Simulation summary

r²SCAN run on calcium yttrium silver sulfide (Ca3Y3AgS8) [R-3m, rhombohedral] finished: B_0 = 66 GPa
r2SCAN+rVV10 run on C3H7CdNO6 [Pna2_1, orthorhombic] finished: B_0 = 28 GPa
r²SCAN run on La2Ag2Zn15 intermetallic [R-3m, rhombohedral] finished: B_0 = 88 GPa
r²SCAN run on Ni2HfGa [Fm-3m] finished: B_0 = 176 GPa
r2SCAN+rVV10 run on BaAg2Te2 [P-1] finished: B_0 = 39 GPa
r²SCAN run on lanthanum yttrium ruthenium silicide (LaYRu2Si4) [Pm, monoclinic] finished: B_0 = 132 GPa
r²SCAN run on palladium selenide (Pd5Se8) [F-43m, cubic] finished: B_0 = 62 GPa
HSE06 run on NiAuIn2 intermetallic [P-3m1, trigonal] finished: B_0 = 93 GPa
r²SCAN run on niobium iron boride (Nb7Fe6B8) [P6/m, hexagonal] finished: B_0 = 233 GPa
rVV10 run on YFClI [R3m, rhombohedral] finished: B_0 = 34 GPa
r²SCAN run on orthorhombic Cs2MoO4 finished: B_0 = 22 GPa
r²SCAN run on yttrium gallium arsenide (Y2GaAs) [Cmcm, orthorhombic] finished: B_0 = 75 GPa